| Formula | Space group | Theory | Result |
|---|---|---|---|
| BaSr3In2Ta2O12 | I4mm | PBE | unit cell volume 574.3 Å³; number of formula units Z 2; volume per atom 14.36 Å³ |
| NaNbSSe | P-6m2 | HSE06 | unit cell volume 150.7 Å³; number of atoms in the cell 8; volume per atom 18.84 Å³ |
| Mg5STe4 | I-4m2 | PBEsol | volume of the conventional unit cell 616.4 Å³; number of formula units Z 2 |
| CuO | P42/mmc | RPBE+U | cell volume V (Z = 2) 46.10 Å³ |